Computed values

## tetragonal AgCu2NbSe4 (space group P-42m, tetragonal)
r2SCAN meta-GGA results
remark: signs depend on the cell's orientation
nonlinear optical coefficient d14: -7.96 pm/V